Simulation summary

| Formula | Space group | Case | Functional | Result |
|---|---|---|---|---|
| SrCu₅P₃ | Cmcm, #63 | wavelength: 633, thickness: 10 | DFT (r2SCAN) | least plasma energy over polarisations 2.24 eV; ratio of the second-greatest to the greatest of the three principal plasma energies 0.79; reflectance at 633 nm 33 %; plasmonic quality −ε1/ε2 at 633 nm 0.00; lightness L* 67; redness a* -2 |
| Sc₄SbTeBr₄ | P2/m, #10 | - | DFT (r2SCAN) | least plasma energy over polarisations 0.40 eV; ratio of the second-greatest to the greatest of the three principal plasma energies 0.97; share of sunlight that a flat surface absorbs 65 %; transmittance of daylight through a film 200 nm thick 6 %; plasmonic quality −ε1/ε2 at 555 nm 0.00; reflectance at 555 nm 16 % |
| Cu11Zn4GeSe16 | R3m | wavelength: 555, thickness: 200 | DFT (r2SCAN) | least plasma energy over polarisations 1.39 eV; ratio of the second-greatest to the greatest of the three principal plasma energies 1; width of the clear window above the lowest plasmon 0.00 eV; reflectance at 555 nm 7 %; plasmonic quality −ε1/ε2 at 555 nm 0.00; lightness L* 40 |